{"compound": "CdZn2Te3", "space_group": "Cc", "system": "(33-1) surface, ending in CdZn2Te3 over CdZn2Te3, from the bulk band edges", "method": "r2SCAN+rVV10", "surface ionization potential [eV]": 5.42}
{"compound": "BaSrTi2O6", "space_group": "P4/mmm, No. 123", "system": "(001) surface plane, TiO2-terminated, with SrO beneath, from the bulk band edges", "method": "DFT-HSE06", "surface ionization potential [eV]": 7.24}
{"compound": "In3SeF7", "system": "O(F) center (site 1 of 3) in a sheet, 1 in 21", "method": "HISS", "remark": "doubtful", "ionization potential [eV]": 7.97}
{"compound": "ScCuSe2", "space_group": "C2/m, No. 12", "system": "(110) surface plane, 11.1 Å film", "method": "BEEF-vdW", "surface ionization potential [eV]": 5.50}
{"compound": "YLuO3", "space_group": "R-3, No. 148", "system": "(0001) surface plane, 5.0 Å film", "method": "DFT-HSE06", "surface ionization potential [eV]": 4.06}
{"compound": "K2HgSnTe4", "space_group": "I-42m, No. 121", "system": "(100) surface plane", "method": "r2SCAN+rVV10", "surface ionization potential [eV]": 5.51}
{"compound": "Gd2S3-type Y2O3", "space_group": "Pnma, No. 62", "system": "(102) surface plane, Y-terminated, with O, O, Y and 2 O beneath, from the bulk band edges", "method": "DFT-HSE06", "surface ionization potential [eV]": 5.38}
{"compound": "Cu2CdSnSeS3", "space_group": "Cm, No. 8", "system": "(010) surface plane, CdSnSeS-terminated, with CuS beneath, from the bulk band edges", "method": "DFT-r2SCAN", "surface ionization potential [eV]": 5.26}